trigonal AgBr6CsSn in P312, No. 149
functional: hybrid DFT (HSE06)
calculated band gap: 2.4 eV

rhombohedral MgPd4Sn2Sr (11-20) in R-3m, No. 166, film thickness 11.3 Å
functional: HSE12s
calculated band gap: 0.0 eV

orthorhombic InPdRhZn in Cmm2, No. 35
functional: HSEsol
calculated band gap: 0.0 eV

tetragonal RaS4W in P4/nbm, No. 125
functional: hybrid DFT (HSE06)
calculated band gap: 2.0 eV

triclinic C13H6CrO5 in P-1, No. 2
functional: hybrid DFT (HSE06)
calculated band gap: 2.0 eV

monoclinic Ag5F12Fe2 in C2/m, No. 12
functional: hybrid DFT (HSE06)
calculated band gap: 1.9 eV

Al4SbAs3 in P-43m
functional: GW (G₀W₀@r2SCAN)
calculated band gap: 1.7 eV

monoclinic F6Rb3Y in P2_1/c, No. 14
functional: r2SCAN0
calculated band gap: 9.7 eV

monoclinic Ag7BaF48FeV7 in C2/m, No. 12
functional: hybrid DFT (HSE06)
calculated band gap: 1.1 eV

orthorhombic CaCo2CuF8 in Cmmm, No. 65
functional: hybrid DFT (HSE06)
calculated band gap: 3.3 eV

monoclinic AgIn2LiTe4 in Pc, No. 7
functional: hybrid DFT (HSE06)
calculated band gap: 1.7 eV

cubic CrCu6O8 in Pm-3, No. 200
functional: r2SCAN+U
calculated band gap: 0.9 eV

tetragonal RuZn4 (110) in I4/m, No. 87, film thickness 13.2 Å
functional: hybrid DFT (HSE06)
calculated band gap: 0.0 eV

VSnNbS6 in R3
functional: HSE06+D3(BJ)
calculated band gap: 0.0 eV

cubic Ni3Sb in Pm-3m, No. 221
functional: hybrid DFT (HSE06)
calculated band gap: 0.0 eV

trigonal lithium hexafluorohafnate in P-31m, No. 162
functional: DFT (r2SCAN)
calculated band gap: 8.3 eV